DFT results

Crystal; Space group; Functional; Result
RbZn₄AsP₂; P4/mmm, no. 123; r²SCAN; "quadrupole coupling size (Zn) 16.7 MHz; highest NQR line (Zn) 4.73 MHz; field gradient Vzz (As) 3.50 ×10²¹ V/m²; field gradient's asymmetry (As) 0.00; quadrupole coupling size (As) 26.3 MHz; highest NQR line (As) 13.1 MHz"
CsCu₂H₃; Cmcm, no. 63; r²SCAN; "quadrupole coupling size (Cu) 39.8 MHz; highest NQR line (Cu) 22.7 MHz"
BaIn₂ThBr₈; Pmmm, no. 47; r2SCAN+rVV10; "quadrupole coupling size (In) 46.5 MHz; highest NQR line (In) 7.68 MHz; field gradient Vzz (Th) -13.4 ×10²¹ V/m²; field gradient's asymmetry (Th) 0.95; quadrupole coupling size (Th) 1007 MHz; highest NQR line (Th) 268 MHz"
Ta₂NbMoB₄; Amm2, no. 38; r²SCAN; "quadrupole coupling size (Nb) 17.2 MHz; highest NQR line (Nb) 2.84 MHz; field gradient Vzz (Mo) 4.45 ×10²¹ V/m²; field gradient's asymmetry (Mo) 0.06; quadrupole coupling size (Mo) 2.37 MHz; highest NQR line (Mo) 0.710 MHz"
Ti₂TaS₆; P3̄1m, no. 162; r2SCAN+rVV10; "quadrupole coupling size (Ta) 896 MHz; highest NQR line (Ta) 192 MHz; field gradient Vzz (S) -1.27 ×10²¹ V/m²; field gradient's asymmetry (S) 0.65; quadrupole coupling size (S) 2.13 MHz; highest NQR line (S) 1.14 MHz"
Th₂GeSe; R3̄m, no. 166; r2SCAN+rVV10; "quadrupole coupling size (Ge) 7.46 MHz; highest NQR line (Ge) 1.24 MHz; field gradient Vzz (Se) -1.91 ×10²¹ V/m²; field gradient's asymmetry (Se) 0.00"
SrScAg₂; P4/mmm, no. 123; r²SCAN; "quadrupole coupling size (Sc) 8.65 MHz; highest NQR line (Sc) 1.85 MHz; field gradient Vzz (Ag) -2.23 ×10²¹ V/m²; field gradient's asymmetry (Ag) 0.00"
K₂CrMoN₄; P1, no. 1; r²SCAN; "quadrupole coupling size (Mo) 0.363 MHz; highest NQR line (Mo) 0.107 MHz"